[DFT-HSE06] W3Lu2Ba6O18 (R-3m): calculated band gap = 4.11 eV
[DFT-r2SCAN] V2AuS4 (Imm2), (110) surface, 15.3 Å film: surface energy = 0.93 J/m2
[r2SCAN+rVV10] IrBa4 (Cmmm), Ir-193 Moessbauer spectrometry: isomer shift against Ir metal (Ir) = 3.21 mm/s
[r2SCAN + spin-orbit coupling] InI (Cmcm), electrons: highest power factor over relaxation time (300 K) = 12 ×10¹⁰ W/(m K² s), highest power factor over relaxation time (600 K) = 41 ×10¹⁰ W/(m K² s), highest power factor over relaxation time (900 K) = 75 ×10¹⁰ W/(m K² s)
[r2SCAN+rVV10 shifted to the HSE06 gap] C10H7BrClNO (P-1): refractive index at long wavelengths = 1.90, electronic permittivity = 3.59, refractive index at 589 nm = 1.99, birefringence at long wavelengths = 0.532, birefringence at 589 nm = 0.685, Abbe number = 11
[DFT-r2SCAN] K2In2B2P4O18H2 (P-1): energy above hull = 0.0 meV/atom, cohesive energy = 5.24 eV/atom, density = 3.42 g/cm³
[r2SCAN with HSE06 band edges] rock-salt YN, Li_i defect, in the growth that favours it most: formation energy with Fermi level at valence band top (charge +1) = 0.87 eV, formation energy with Fermi level at valence band top (charge 0) = 1.97 eV
[DFT-r2SCAN] CrRu5 (Amm2): elastic constant (C44) = 166 GPa, elastic constant (C55) = 160 GPa, elastic constant (C66) = 171 GPa
[r2SCAN shifted to the HSE06 gap] ZrCaF6 (Cmme): refractive index at 589 nm (along a) = 1.53, refractive index at 589 nm (along b) = 1.56, refractive index at 589 nm (along c) = 1.56
[DFT-r2SCAN] Sn2Nb5Ti (P-4m2): magnetic moment = 0.00 μB/atom
[r2SCAN+rVV10] C17H14ClFN2O (P-1): electron density of states mass = 16 m_e, effective density of conduction states at 300 K = 1.6e+21 per cm³, distance to the next conduction band = 0.00 eV, hole mass = 16 m_e, hole density of states mass = 14 m_e, effective density of valence states at 300 K = 1.2e+21 per cm³
[DFT-r2SCAN] PtAuSb (C2/m): electrons per atom (filled shells, Pt 5d) = 9.1, band centre from the Fermi level (filled shells, Pt 5d) = -3.40 eV, electrons per atom (filled shells, Au 5d) = 9.7, band centre from the Fermi level (filled shells, Au 5d) = -4.42 eV, electrons per atom (filled shells, Sb 5s) = 1.8, band centre from the Fermi level (filled shells, Sb 5s) = -9.51 eV
[r2SCAN+U] CrDyO4 (I4122): Curie temperature without 4f moments = 43 K, mean field temperature without 4f moments = 60 K, Curie Weiss temperature without 4f moments = 60 K, magnon bandwidth = 60 meV, spin wave stiffness = 93 meV Å², exchange stiffness = 0.47 pJ/m
[DFT-r2SCAN] LaNiO2 (P4/mmm), (100) surface, ending in LaO over NiO: work function = 1.90 eV
[DFT-r2SCAN] Ta3YN6 (Ia-3): density = 9.55 g/cm³, energy above competing phases = 44 meV/atom, cohesive energy = 7.06 eV/atom
[r2SCAN+rVV10] Tl3PaPo4 (Cmmm): hole mass (along c) = 0.27 m_e, hole mass (along a) = 0.45 m_e, hole mass (along b) = 4.1 m_e
[r2SCAN+rVV10] ScCuSrTe3 (Cmcm): calculated band gap = 0.47 eV
[DFT-r2SCAN] Zn2Ag4Li3 (P-3m1): resistivity times mean free path along worst axis = 14.0 ×10⁻¹⁶ Ω m²
[DFT-r2SCAN] Ga5PtCo4 (P4/mmm): shear modulus = 68.1 GPa, Young's modulus = 182 GPa, Poisson ratio = 0.34, density = 10.5 g/cm³, hydrostatic bulk modulus = 186 GPa, universal anisotropy index = 1.1
[DFT-r2SCAN] YPd2Ga3 (Cmcm): colour CIELAB (L*) = 77, colour CIELAB (a*) = 1, colour CIELAB (b*) = 1, colour CIELAB (C*) = 1
[HSE06+BSE] GaAlP2O8 (C2): binding energy of the lowest direct exciton = 1.373 eV, energy of the lowest bright exciton = 6.026 eV, refractive index at 589 nm with excitons = 1.589
[DFT-r2SCAN] MgSc2Ca (P4mm): formation energy = 0.05 eV/atom
[DFT-r2SCAN] ZnPtPdHf (I-4m2): reflectance (450 nm) = 52 %, reflectance (550 nm) = 51 %, reflectance (633 nm) = 52 %, reflectance (650 nm) = 53 %
[DFT-PBEsol] SnCrRbSe4 (P1), P1 order with 56% unlike pairs: magnetic moment = 0.43 μB/atom
[r2SCAN with HSE06 band edges] TiAs2O7 (C2/c), vanadium replacing titanium: transition level above valence band (+1/0) = 2.25 eV, transition level below conduction band (+1/0) = 2.34 eV, transition level above valence band (0/-1) = 3.30 eV, transition level below conduction band (0/-1) = 1.28 eV, transition level above valence band (-1/-3) = 4.48 eV, transition level below conduction band (-1/-3) = 0.10 eV
[r2SCAN+U] NpCdCa2O6 (R3): largest spin moment within a sphere = 1.07 μB
[DFT-r2SCAN] In2Cu2Se3S (C2): density = 5.49 g/cm³, energy above competing phases = 2 meV/atom, cohesive energy = 3.47 eV/atom
[PBEsol+D3(BJ)] RbCsH2Cl4 (I422) (remark: doubtful: it includes the strain energy of another functional's geometry): formation energy = -1.44 eV/atom
[DFT-r2SCAN] Pd12MnMg3 (P4/mmm): resistivity times mean free path along worst axis = 10.9 ×10⁻¹⁶ Ω m², spin polarisation of current = 1 %
[r2SCAN+U] V2TiCr2O10 (Pm): magnetic moment = 0.00 μB/atom
[MACE-MPA-0 (machine-learned potential)] SnCoNa2Se4 (I-4) (remark: doubtful: it relaxed to a cell whose proportions differ from the given one's by over 8%): formation energy = -0.58 eV/atom
[DFT-HSE06] ZnGa2Se4 (P-42m), Pm on Zn's site (remark: 4f levels left out): transition level above valence band (+1/0) = 2.15 eV, transition level below conduction band (+1/0) = 0.02 eV